Computed values

[PBEsol+DMFT] La₂Ni₄InSi₃ (space group P4̄m2): γel = 18.19 mJ/(mol K²)
[PBEsol+DMFT] Co₂NiCu₂ (space group R3̄m): γel = 89.35 mJ/(mol K²)
[PBEsol+DMFT] Rh₇Ga (space group Fm3̄m), using the Co₇Ga cell parameters: γel = 16.088 mJ/(mol K²)
[PBEsol+DMFT] IrNi₅ (space group Cmmm), using the CoNi₅ cell parameters: γel = 33.552 mJ/(mol K²)
[PBEsol+DMFT] Ti₃TaCN (space group Amm2): γel = 7.326 mJ/(mol K²)
[PBEsol+DMFT] IrNiSi₄ (space group R3̄m): γel = 3.216 mJ/(mol K²)
[PBEsol+DMFT] La₃NiIr₂Zn₃ (space group P6̄2m): γel = 12.987 mJ/(mol K²)
[PBEsol+DMFT] CoPd₂Pt (space group R3m): γel = 72.32 mJ/(mol K²)
[PBEsol+DMFT] HfNi₂Si₂ (space group I4/mmm), +1.5% axial strain in the [100] direction: γel = 5.640 mJ/(mol K²)
[PBEsol+DMFT] MoFeIr₂ (space group I4̄m2): γel = 12.240 mJ/(mol K²)
[PBEsol+DMFT] NbSn (space group Cmcm), (001) face, 11.1 Å thick layer: γel = 2.400 mJ/(mol K²)
[PBEsol+DMFT] Pb₂VO₄ (space group I4/mmm), using the Ba₂VO₄ cell parameters: γel = 49.532 mJ/(mol K²)